Calculated properties

compound & symmetry & case & functional & remark & result & lab value \\
\hline
SrPt3Ag2 & P6/mmm & - & r2SCAN & - & number of 5d electrons per platinum atom in filled states 9.2; centre of gravity of the occupied Pt 5d states with respect to the Fermi energy -2.65 eV; number of 4d electrons per silver atom in filled states 9.8; centre of gravity of the occupied Ag 4d states with respect to the Fermi energy -4.83 eV & - \\
Mn2Ni9Ir & P4/mmm, no. 123 & - & r2SCAN & - & N(EF) 0.64 per eV per atom & - \\
monoclinic Cu2SiS3 & Cc, no. 9 & T/K = 300 & r2SCAN & - & lattice thermal conductivity (κl) along [100] 3.8 W/m·K; b-axis lattice thermal conductivity 3.8 W/m·K; c-axis lattice thermal conductivity 4.6 W/m·K & thermal conductivity 1.2 W/(m K) (low-temperature allotrope, polycrystal, 298 K) \\
ZrIrGe & Pnma & - & r2SCAN & - & B0 200 GPa & - \\
Sr2Cu3AuSb4 & P-4m2, no. 115 & - & r2SCAN & - & electric field gradient (EFG) Vzz at strontium nuclei 1.17 ×10²¹ V/m²; quadrupole asymmetry parameter for strontium 0.03; magnitude of CQ(Sr) 8.60 MHz; highest nuclear quadrupole resonance frequency of strontium 1.43 MHz & - \\
LiScSi2O6 & C2/c, no. 15 & - & r2SCAN & - & average volume of lithium atoms by Bader partitioning 3.5 Å3; average volume of scandium atoms by Bader partitioning 8.3 Å3; average volume of silicon atoms by Bader partitioning 2.7 Å3; average volume of oxygen atoms by Bader partitioning 15.5 Å3 & - \\
TlAc(SeO4)2 & C2/m, no. 12 & - & r2SCAN & - & E above hull 35 meV per atom; atomisation energy per atom 4.27 eV/atom; density 5.42 g/cm^3; formation enthalpy with spin-orbit coupling -1.468 eV/atom & - \\
BaSrZn2F8 & I-4, no. 82 & - & r2SCAN & - & K/G 3.52; longitudinal speed of sound 4.32 km s⁻¹; transverse elastic wave velocity vt 1.96 km s⁻¹; Debye-averaged speed of sound 2.21 km s⁻¹; Debye temperature θD 264 K; lower limit of lattice thermal conductivity 0.74 W/m·K & - \\
Ni3Ga2 & R-3m, no. 166 & - & r2SCAN & - & absorptive part of the interband relative permittivity at 0.5 eV 60; absorptive part of the interband relative permittivity at 0.75 eV 37; absorptive part of the interband relative permittivity at 1 eV 35; absorptive part of the interband relative permittivity at 1.25 eV 24; absorptive part of the interband relative permittivity at 1.5 eV 19; absorptive part of the interband relative permittivity at 2 eV 11 & - \\
wurtzite InN & P63mc & Mg on In's site, in equilibrium with the phases into which the crystal would decompose & r2SCAN with HSE06 band edges & - & formation energy (charge 0, Fermi level at VBM) 1.79 eV; formation energy (charge -1, Fermi level at VBM) 1.83 eV & - \\
NbNi9In2 & P4/mmm, no. 123 & - & r2SCAN+SOC & - & spin-only saturation magnetization μ₀M_s 0.06 T & - \\
TiMnRhSi & F-43m, no. 216 & - & r2SCAN shifted to the HSE06 gap & - & linear absorption coefficient (direct transitions, 589 nm) 7.8 per μm; ideal solar cell efficiency for a 0.5 μm thick absorber with direct absorption only 19.1 % & - \\
Fe6BSi2 & P-62m & - & r2SCAN & - & lattice parameter along the a axis 6.154 angstrom; unit-cell parameter c 2.937 angstrom; density 6.930 g/cm^3; average nearest-neighbor distance 2.248 angstrom & - \\
LaTi3O7 & P21/m, no. 11 & - & r2SCAN+U & - & F_vib(50 K) 66 meV per atom; F_vib(100 K) 65 meV per atom; F_vib(200 K) 57 meV per atom; F_vib(298 K) 41 meV per atom; F_vib(600 K) -43 meV per atom; F_vib(1000 K) -210 meV per atom & - \\
C16H12FNO2S & P-1, no. 2 & - & r2SCAN+rVV10 & - & average volume of carbon atoms by Bader partitioning 10.5 Å3; average volume of hydrogen atoms by Bader partitioning 6.2 Å3; average volume of oxygen atoms by Bader partitioning 17.6 Å3; average volume of nitrogen atoms by Bader partitioning 22.5 Å3; average volume of sulfur atoms by Bader partitioning 5.4 Å3; average volume of fluorine atoms by Bader partitioning 14.4 Å3 & - \\
Sc3Zr3MnTe2 & P-62m & - & r2SCAN & - & resistivity–mean free path product along the worst axis 50.3 ×10⁻¹⁶ Ω m²; transport spin polarization 35 % & - \\
PrNdN2 & R-3m, no. 166 & - & r2SCAN shifted to the HSE06 gap & 4f levels left out & calculated excess of the optical onset over the energy gap 0.11 eV; E_onset (direct absorption, α = 10/μm) 0.72 eV; linear absorption coefficient (direct transitions, 589 nm) 24 per μm; ideal solar cell efficiency for a 0.5 μm thick absorber with direct absorption only 16.4 % & - \\
SnBi4S7 & Cm, no. 8 & - & LDA & doubtful: it includes the strain energy of another functional's geometry & formation energy per atom -0.5 eV/atom & - \\
Pt3Sn(111) on ThO2(110) (fluorite structure) & - & - & r2SCAN+rVV10 with HSE06 band edges & - & electron Schottky barrier 3.92 eV & - \\
Hf2TiPd4As4 & Pm & - & r2SCAN & - & electric field gradient (EFG) Vzz at titanium nuclei 2.58 ×10²¹ V/m²; quadrupole asymmetry parameter for titanium 0.80; magnitude of CQ(Ti) 15.4 MHz; highest nuclear quadrupole resonance frequency of titanium 3.08 MHz & - \\
BaCuSn & P-6m2 & - & WC & - & V/N 29 Å^3/atom & - \\
Ag3AsSe3 & R3c & - & r2SCAN & - & average volume of silver atoms by Bader partitioning 21.9 Å3; average volume of arsenic atoms by Bader partitioning 22.8 Å3; average volume of selenium atoms by Bader partitioning 26.4 Å3 & - \\
KNa2P3O6N3H3·2H2O & P-1, no. 2 & - & HSE06 & - & calculated energy gap 6.7 eV & - \\
InNbF6 & R-3m & - & r2SCAN & - & average volume of indium atoms by Bader partitioning 28.2 Å3; average volume of niobium atoms by Bader partitioning 8.5 Å3; average volume of fluorine atoms by Bader partitioning 16.3 Å3 & - \\
SrMgRhCu & R3m, no. 160 & - & r2SCAN & - & magnitude of CQ(Mg) 13.1 MHz; highest nuclear quadrupole resonance frequency of magnesium 3.94 MHz; electric field gradient (EFG) Vzz at rhodium nuclei 3.89 ×10²¹ V/m²; quadrupole asymmetry parameter for rhodium 0.00; electric field gradient (EFG) Vzz at copper nuclei 5.67 ×10²¹ V/m²; quadrupole asymmetry parameter for copper 0.00 & - \\
TiRuRh2 & P4/mmm, no. 123 & - & r2SCAN & - & formation energy per atom -0.5 eV/atom & - \\
Zr6FeZn5 & Immm, no. 71 & - & r2SCAN & - & formation energy per atom -0.3 eV/atom & - \\
Hf3NbS8 & R-3m & - & PBEsol+DMFT & - & maximum long-time d-shell magnetic moment in the paramagnetic phase 0.315 μB; largest instantaneous d-shell moment m_inst 1.674 μB; quasiparticle mass renormalisation 1.147 & - \\
Tl4Y3NpTe8 & R-3m, no. 166 & - & r2SCAN+rVV10 & - & electric field gradient (EFG) Vzz at yttrium nuclei -0.37 ×10²¹ V/m²; quadrupole asymmetry parameter for yttrium 0.23 & - \\
Sc3Zr2Sb3 & P63/mcm, no. 193 & ion: Zr, by: vacancy, directions: 1 & r2SCAN+rVV10 (on a learned potential's structures, which DFT didn't relax again where its forces were small, with any size correction from that potential's own relaxations) & - & Em(V_Zr) along the lowest-barrier path 2.15 eV & - \\
La2N2S & C2/c, no. 15 & hole carriers & HSE06+SOC & - & 900 K Seebeck coefficient when doped to 1e+18 carriers per cubic centimeter 707 μV/K; 900 K Seebeck coefficient when doped to 1e+19 carriers per cubic centimeter 528 μV/K; 900 K Seebeck coefficient when doped to 1e+20 carriers per cubic centimeter 331 μV/K; 900 K Seebeck coefficient when doped to 1e+21 carriers per cubic centimeter 145 μV/K & - \\
CoNi6AgAl8 & Cmmm, no. 65 & - & PBEsol+SOC & - & total magnetic moment per atom 0.0 Bohr magnetons per atom & - \\